Simulation summary

AlBi2Se4Br (C2/m, No. 12); AMSET without the carriers' screening of phonons (r2SCAN's bands fitted to HSE06's, with spin-orbit coupling); ratio of POP to total scattering rate for electrons in the pristine crystal at T = 600 K 97 %; best-to-worst-axis S²σ ratio at 600 K from AMSET, at the electron concentration that maximizes the best-axis S²σ 4.9; (S²σ)_max along the best-performing axis (n-type, T = 600 K, AMSET) 13.5 μW/(cm K²); electrical conductivity at an electron concentration of 10¹⁹ cm⁻³ and 600 K (AMSET) 18 S/cm; μ_e (n = 10¹⁹ cm⁻³, 600 K, AMSET) 11 cm² V⁻¹ s⁻¹